First-principles data

tetragonal MoRh2Cu (I4/mmm); optB88-vdW; density of states within about 0.4 eV of the Fermi level: 0.683 states/eV per atom
tetragonal SrPdSb (I41md), neutral strontium monovacancy (VSr), 30-atom cell, from the pure elements; HSE06 (remark: doubtful: it includes the strain energy of another functional's geometry); formation energy: 4.16 eV
Ag3PS4 (Pmn21); r2SCAN; highest phonon frequency: 539 cm-1; highest longitudinal phonon frequency at gamma: 539 cm-1
orthorhombic ZnAlON (Pca21); r2SCAN shifted to the HSE06 gap; refractive index at long wavelengths: 1.96; electronic permittivity: 3.82; refractive index at 589 nm: 2.00; birefringence at long wavelengths: 0.013; birefringence at 589 nm: 0.015; Abbe number: 30
Tc2Al (I4/mmm); r2SCAN; reflectance (450 nm): 65 %; reflectance (550 nm): 54 %; reflectance (633 nm): 55 %; reflectance (650 nm): 55 %
triclinic K2LiV5O14·5H2O (P-1); r2SCAN; depth of the self-trapped electron's level: 1.38 eV; electron self-trapping energy: 0.65 eV; depth of the level of an electron self-trapped on V: 1.38 eV
monoclinic Ta2Nb2In (C2/m); r2SCAN; elastic constant (C11): 277 GPa; elastic constant (C12): 117 GPa; elastic constant (C13): 103 GPa; elastic constant (C22): 253 GPa; elastic constant (C23): 131 GPa; elastic constant (C33): 242 GPa
cubic Ba3Ir4Zn4 (I-43m); r2SCAN; shear modulus: 41.3 GPa; Young's modulus: 106 GPa; Poisson ratio: 0.28; density: 9.71 g/cm³; hydrostatic bulk modulus: 82.1 GPa; universal anisotropy index: 0.13
orthorhombic Pu2ZnSi3 (Fmmm); r2SCAN; volume: 19.6 Å³ per atom
Co5Zn2GaB2 (P4/mbm); r2SCAN; volume: 10.1 Å³ per atom
orthorhombic Na3Ag2AuS3 (Fddd); r2SCANh; magnetic moment: 0.00 μB per atom
amorphous Al2SiO5, C on Si's site, mean over sites; HSE06 (remark: this method failed its lab check; a learned potential made the glass; HSE06 spreads holes too much in silica; the carrier often lies away from the defect); transition level above valence band (+1/0): 0.60 eV; transition level below conduction band (+1/0): 5.14 eV